Calculated properties

Ru₂SiP (space group Pmn2₁) was studied in r2SCAN, where its volume of the conventional unit cell equals 106.2 Å³, its number of atoms in the cell equals 8 and its volume per atom equals 13.27 Å³.
GaAl₂N₃ (space group P6₃mc) was studied in PBEsol, where its volume of the conventional unit cell (Z = 2) equals 129.3 Å³.
Within r²SCAN+rVV10, Re₃WTe₂S₂Se₄ (space group Pm) is found to have a volume of the conventional unit cell of 258.8 Å³ and a number of formula units Z of 1.
TiHfSSe₃ (space group P3m1) was studied in rVV10, where its volume of the conventional unit cell equals 140.8 Å³ and its number of formula units Z equals 1.
Fe₄Zn₃ (space group I4/mmm) was studied in PBEsol, where its volume of the conventional unit cell (14 atoms) equals 167.0 Å³.
Rb₂K₂BeP₂ (space group R-3m) was studied in PBEsol, where its volume of the conventional unit cell (hexagonal axes, Z = 3) equals 697.4 Å³.
Within MEAM (force field), CuZr (space group Cmcm) (remark: doubtful: it relaxed to a cell whose proportions differ from the given one's by over 8%) is found to have a volume of the conventional unit cell (Z = 4) of 140.5 Å³.
Be₆O₃N₂ (space group R3m) was studied in PBE, where its volume of the conventional unit cell (hexagonal axes, Z = 3) equals 231.3 Å³.
Sc₃InAlN₅ (space group Imm2) was studied in PBE, where its volume of the conventional unit cell equals 225.7 Å³ and its number of atoms in the cell equals 20.
Fe₃Co₂Pt (space group P-3m1) was studied in rSCAN, where its volume of the conventional unit cell equals 74.17 Å³, its number of formula units Z equals 1 and its volume per atom equals 12.36 Å³.
HfTiPd (space group P4/mmm) was studied in PET-OMat-S (machine-learned potential), where its volume of the conventional unit cell (6 atoms) equals 107.2 Å³.
ScTiNi₂ (space group P4/mmm) was studied in PBEsol, where its volume of the conventional unit cell equals 57.11 Å³ and its number of atoms in the cell equals 4.
Sc3Rh2Ag (space group P4/mmm) was studied in PBEsol, where its volume of the conventional unit cell (Z = 1) equals 103.5 Å³.
Within EAM (force field), FeCo₅Ni₂ (space group I4/mmm) is found to have a volume of the conventional unit cell of 178.2 Å³, a number of formula units Z of 2 and a volume per atom of 11.14 Å³.
Within SevenNet-0 (machine-learned potential), Fe₂Pt₃Ni (space group P2/m) is found to have a volume of the conventional unit cell (Z = 1) of 82.47 Å³.
PtNb₄S₈ (space group P6₃/mmc) was studied in r2SCAN, where its volume of the conventional unit cell (26 atoms) equals 473.5 Å³.
PbSn₃O₄ (space group Cm) was studied in LDA, where its volume of the conventional unit cell equals 268.0 Å³ and its number of atoms in the cell equals 16.
Within rVV10, NiC2N2Se2 (space group C2/m) is found to have a volume of the conventional unit cell of 247.5 Å³ and a number of atoms in the cell of 14.
InGaAsP (space group R3m) was studied in r²SCAN+rVV10, where its volume of the conventional unit cell (hexagonal axes, 12 atoms) equals 288.1 Å³.
Within r2SCAN, Na₂OsF₇ (space group Pnma) is found to have a volume of the conventional unit cell (40 atoms) of 664.8 Å³.
BaNb₂WSe₆ (space group P-62m) was studied in HSE06, where its volume of the conventional unit cell (10 atoms) equals 255.1 Å³.
SrCdS₂O₈ (space group R-3) was studied in r2SCAN, where its volume of the conventional unit cell (hexagonal axes, 36 atoms) equals 452.0 Å³ and its volume per atom equals 12.56 Å³.
ordered MgS₀.₈Te₀.₂ (space group I-4) was studied in PBEsol, where its volume of the conventional unit cell equals 487.3 Å³ and its number of atoms in the cell equals 20.
NaAgGa2Te4 (space group I-42m) was studied in PET-OMat-S+D3(BJ) (machine-learned potential), where its volume of the conventional unit cell equals 508.3 Å³ and its number of formula units Z equals 2.
Within HSEsol, MgPd3Au2 (space group P-3m1) is found to have a volume of the conventional unit cell of 93.47 Å³, a number of atoms in the cell of 6 and a volume per atom of 15.58 Å³.
Within r2SCAN, Ca3MgB16O28 (space group Pm) is found to have a volume of the conventional unit cell (48 atoms) of 386.9 Å³ and a volume per atom of 8.060 Å³.
Within SevenNet-0 (machine-learned potential), Co₂NiPt (space group I4/mmm) is found to have a volume of the conventional unit cell (8 atoms) of 97.49 Å³.
Within PET-OMat-S+D3(BJ) (machine-learned potential), Hf₂Zr₂S₇Se (space group P3m1) is found to have a volume of the conventional unit cell of 263.6 Å³, a number of formula units Z of 1 and a volume per atom of 21.97 Å³.
Within PBE, NiTiF₆ (space group Fm-3m) is found to have a volume of the conventional unit cell of 471.1 Å³ and a number of formula units Z of 4.
GeSb₂Se₄ (space group I-4m2) was studied in WC, where its volume of the conventional unit cell (14 atoms) equals 363.9 Å³ and its volume per atom equals 25.99 Å³.
Within EAM (force field), Mo₃Pd₅ (space group Pmm2) is found to have a volume of the conventional unit cell of 127.5 Å³, a number of atoms in the cell of 8 and a volume per atom of 15.94 Å³.
Within HSE06, CaZn₄Se₅ (space group P3m1) is found to have a volume of the conventional unit cell (20 atoms) of 484.0 Å³ and a volume per atom of 24.20 Å³.